DFT results

| crystal | symmetry | case | theory | remark | result | expt. |
|---|---|---|---|---|---|---|
| Pd4Pt2Au intermetallic | C2/m, no. 12 | - | r2SCAN | - | saturation magnetic polarisation Js 0.14 T; spin polarisation P(EF) -25 % | - |
| LiGd2Ru intermetallic | Fm-3m, no. 225 | - | r2SCAN | - | atomic volume 21 Å³ per atom | - |
| CaLaMnTiO6 | Pc, no. 7 | - | r2SCAN+U | - | AFM–PM transition temperature TN 14 K; mean-field estimate of the ordering temperature 23 K; Curie-Weiss temperature θCW -5.2 K | CaLaMnTiO6 (distorted perovskite): Curie-Weiss temperature 100 K (magnetic susceptibility) |
| WSe3 | Immm | - | r2SCAN+rVV10 | - | atomic volume 31 Å³ per atom | - |
| a-As17Te83 | - | - | r2SCAN+rVV10 | a learned potential made the glass | constant-volume specific heat (harmonic approximation, 100 K) 0.175 kJ/(kg K); constant-volume specific heat (harmonic approximation, 150 K) 0.192 kJ/(kg K); constant-volume specific heat (harmonic approximation, 200 K) 0.200 kJ/(kg K); constant-volume specific heat (harmonic approximation, 250 K) 0.203 kJ/(kg K); constant-volume specific heat (harmonic approximation, 300 K) 0.205 kJ/(kg K); constant-volume specific heat (harmonic approximation, 400 K) 0.207 kJ/(kg K) | - |
| Eu2ZnGe2OS6 | P-42_1m, no. 113 | - | PBE | - | spin magnetic moment of Eu 6.74 μ_B | - |
| YBO2Se | Cmc2_1, no. 36 | F-for-O substitution (F_O), site at 0 0.12 0.52, multiplicity 4, Wyckoff letter a | r2SCAN with HSE06 band edges | - | 0–0 transition energy for hole capture starting from charge state 0 2.58 eV; Franck–Condon relaxation energy on hole trapping by the 0 charge state 2.39 eV; mean phonon energy Eph for capture of a hole by the 0 charge state 79 meV; Huang–Rhys factor S (lower bound, hole capture, q = 0) 30.3; classical NMP hole-capture barrier (initial charge state 0) 0.00 eV | - |
| elpasolite K2LiScF6 | Fm-3m, no. 225 | - | r2SCANh | - | calculated minimum direct band gap 8.836 eV | - |
| (NH4)3MgZn4In2F15(11-2) slab | C2, no. 5 | - | r2SCAN | - | E_surf 0.4 J m⁻² | - |
| Al3B5N5P3 | Cm, no. 8 | 2D slab, number of layers: 1 | HSE06+D3(BJ) | doubtful: it includes the strain energy of another functional's geometry | enthalpy of formation -0.6 eV/atom | - |
| LuTa7O19 (lutetium tantalum oxide) | P-6c2, no. 188 | - | r2SCAN+rVV10 | - | largest longitudinal-mode acousto-optic figure of merit 2.89 10⁻¹⁵ s³/kg; maximum Brillouin figure of merit n⁷p²/(ρv) 225 10⁻⁹ m² s/kg; pressure coefficient of the mean refractive index -0.37 10⁻³ per GPa; maximum stress-optic constant C 20.08 per TPa | - |
| magnesium boron nitride (Mg3BN3) | P6_3/m, no. 176 | at a temperature of 600 K | r2SCAN | - | size of cubic forces relative to harmonic forces in per cent for classical thermal motion 18; percentage contribution of four-phonon processes to the scattering of heat-carrying phonons 9; 100 × κC/(κP + κC) 10 | - |
| VPd2Au intermetallic | P4/mmm, no. 123 | +0.75% axial strain in the [100] direction | PBEsol | - | DOS near EF (about ±0.2 eV) 0.849 states/eV per atom; average electron speed at the Fermi level 4.223 10⁵ m/s; strain energy 0.659 meV/atom; uniaxial tensile stress (negative in compression) 1.791 GPa | - |
| Nd3UO6Cl3 | P6_3/m, no. 176 | - | r2SCAN | - | average Bader charge of Nd 2.24 e; average Bader charge of U 2.91 e; average Bader charge of O -1.23 e; average Bader charge of Cl -0.75 e | - |
| Mg6CrO8 | Fm-3m | - | r2SCAN+U | - | Cr 3d electron count per atom (filled states) 3.9; centroid of the occupied Cr 3d PDOS (E_VBM = 0) -2.99 eV; O 2p electron count per atom (filled states) 5.4; centroid of the occupied O 2p PDOS (E_VBM = 0) -2.68 eV | - |
| Fe2PtCoNi4 | P4/mmm | - | r2SCAN | - | atomic volume 12 Å³ per atom | - |